First-principles data

[PBEsol+DMFT at 600 K with a fixed double counting] cubic Hf₂NbAl (space group Fm3̄m), double counting: fixed, bands: pbesol, kelvin: 600: minimum of the magnetic-ion character at the VBM and at the CBM (DMFT, 0 if gapless or if the gap is set by a wide band) = 0.00 %, electronic heat capacity coefficient by DMFT = 9.72 mJ/(mol K²)
[r²SCAN+rVV10] monoclinic Au₃Ga₂Te₄ (space group C2/c): E_above_hull = 106 meV atom⁻¹, crystal binding energy relative to isolated atoms = 3.18 eV per atom, D(EF) = 0.14 per eV per atom, Sommerfeld constant without mass enhancement = 3.06 mJ/(mol K²), D_calc = 7.90 g/cm3, energy of formation including the spin-orbit interaction = -0.116 eV per atom